At the HSE06 + SOC level, a GaSb$_{0.75}$As$_{0.25}$/InAs heterostructure, coherently strained to (001)-oriented InP shows an electron barrier from the first layer into the second of -0.791 eV, a hole barrier from the first layer into the second of 0.476 eV, a calculated first layer's gap of 0.634 eV and a calculated second layer's gap of 0.319 eV.

According to HSE06 hybrid DFT, the sodium thallium beryllium chloride NaTl$_{3}$Be$_{2}$Cl$_{8}$ (P$\bar{3}$m1) has a calculated least direct gap of 5.29 eV, a calculated band gap with spin-orbit coupling of 4.99 eV and a calculated least direct gap with spin-orbit coupling of 4.99 eV.

At the r²SCAN+rVV10 level, ZnPo (zinc polonide) (F$\bar{4}$3m) shows a mean phonon frequency (Zn) of 133 cm-1 and a mean phonon frequency (Po) of 82 cm-1.

At the r²SCAN+D4 level, PrAlO3 (R-3c) (remark: 4f levels left out) shows a calculated band gap of 4.49 eV.

At the r2SCAN meta-GGA level, Pt$_{7}$Al$_{3}$ intermetallic (C2/m) shows an interband ε2 (0.5 eV) of 61, an interband ε2 (0.75 eV) of 59, an interband ε2 (1 eV) of 42, an interband ε2 (1.25 eV) of 33, an interband ε2 (1.5 eV) of 27 and an interband ε2 (2 eV) of 22.

At the r²SCAN+U level, LaGdCuTiO$_{6}$ (P1) (remark: without LO-TO splitting) shows a highest zone-center phonon frequency of 742 cm⁻¹.

At the r2SCAN meta-GGA level, the lanthanum molybdenum nitride LaMoN$_{3}$ (P2$_{1}$/m) shows a hydrostatic bulk modulus of 112 GPa.

According to r²SCANh, La12Bi3TaO28 (C2/m) has a formation energy of -3.12 eV per atom.

At the r²SCAN+rVV10 with HSE06 band edges level, Si on Ga's site in Ag2Ga2TeSe3 (C2) (in the growth that favours it most) shows a formation energy with Fermi level at valence band top (charge +1) of -0.14 eV, a formation energy with Fermi level at valence band top (charge 0) of 1.21 eV and a formation energy with Fermi level at valence band top (charge -1) of 2.93 eV.

According to r²SCAN+rVV10 shifted to the HSE06 gap, InAlF4 (C2/m) has a calculated onset above band gap of 0.02 eV, an onset of direct absorption at 10 per μm of 2.86 eV, a direct absorption at 589 nm of 0.00 per μm and an efficiency of an ideal solar cell 0.5 μm thick by direct absorption of 6.8 %.

According to r2SCAN meta-GGA, Y$_{3}$GeO$_{7}$ (C222$_{1}$) has an energy above hull of 92 meV/atom, a cohesive energy of 6.38 eV/atom and a density of 5.41 g/cm³.

At the r²SCAN+rVV10 level, C$_{14}$H$_{22}$Cl$_{4}$N$_{4}$ (P$\bar{1}$) shows an elastic constant (C24) of 4.9 GPa, an elastic constant (C25) of 4.7 GPa, an elastic constant (C26) of 4.5 GPa, an elastic constant (C34) of 1.6 GPa, an elastic constant (C35) of 2.2 GPa and an elastic constant (C36) of 1.6 GPa.

At the r2SCAN meta-GGA level, DyRhIn$_{5}$ intermetallic (P4/mmm) shows a permittivity at 633 nm (ε1) of -0.90 and a permittivity at 633 nm (ε2) of 25.

According to DFT (PBEsol), TaMo$_{6}$Cr intermetallic (Cmmm) (remark: without LO-TO splitting) has a highest zone-center phonon frequency of 267 cm⁻¹.

According to Boltzmann equation in PET-MAD, on a structure that the potential relaxed and DFT didn't, LiScGe (F-43m) (temperature: 300) has a share of the lattice thermal conductivity that is tunnelling between modes at 300 K by the Boltzmann equation in a learned potential of 0.59 %, a share of the heat-carrying phonons' scattering that is by four-phonon collisions at 300 K by the Boltzmann equation in a learned potential of 13.2 %, a free path beyond which half of the heat is carried at 300 K by the Boltzmann equation in a learned potential of 206.1 nm, a lattice thermal conductivity along a at 300 K by the Boltzmann equation in a learned potential of 17.99 W/(m K), a lattice thermal conductivity along b at 300 K by the Boltzmann equation in a learned potential of 17.99 W/(m K) and a lattice thermal conductivity along c at 300 K by the Boltzmann equation in a learned potential of 17.99 W/(m K).

At the r²SCAN + SOC level, Sn3As2S6 (P-3) (remark: The undoped crystal's own electrons and holes change the coefficient by 10 μV/K or more up to 10¹⁸ per cm³ at 600 K and up to 10¹⁹ at 900 K, and the second set's often at heavier doping and lower temperature too. Those values hang on the gap, and on giving electrons and holes the same relaxation time. r2SCAN usually makes a gap too narrow. HSE06 gives these bands a gap of 0.76 eV) shows a undoped Seebeck coefficient (a, 300 K) of 302 μV/K, a undoped Seebeck coefficient (a, 600 K) of 144 μV/K, a undoped Seebeck coefficient (a, 900 K) of 90 μV/K, a undoped Seebeck coefficient (c, 300 K) of 146 μV/K, a undoped Seebeck coefficient (c, 600 K) of 80 μV/K and a undoped Seebeck coefficient (c, 900 K) of 52 μV/K.